Simulation summary

We ran DFT (PBEsol) on AuLaSe2 (space group #12) and found that its unit cell volume is 230.1 Å³ and its number of formula units Z is 2.

When CoFe3NiPt3 (space group #10) is calculated with MACE-MPA-0 (machine-learned potential), the unit cell volume (Z = 1) is 107.2 Å³ and the volume per atom is 13.40 Å³.

We ran DFT (PBEsol) on WC-type molybdenum phosphide and found that its unit cell volume is 28.26 Å³ and its number of formula units Z is 1.

We ran DFT (PBEsol) on aluminum arsenide (AlAs) (remark: doubtful) and found that its unit cell volume (Z = 4) is 183.2 Å³.

When O6SnSr2Zr (space group #87) is calculated with rigid-ion Morse (force field), the unit cell volume (20 atoms) is 275.0 Å³ and the volume per atom is 13.75 Å³.

When F6NiRb2Tl (space group #148) is calculated with r2SCAN+U, the unit cell volume (hexagonal axes) is 1013 Å³ and the number of formula units Z is 6.

We ran DFT (PBE) on CuOScTe (space group #25) and found that its unit cell volume (Z = 1) is 74.55 Å³.

When Hg4Mg3Se2Te5 (space group #160) is calculated with PET-OMat-S (machine-learned potential), the unit cell volume (hexagonal axes, Z = 3) is 1413 Å³.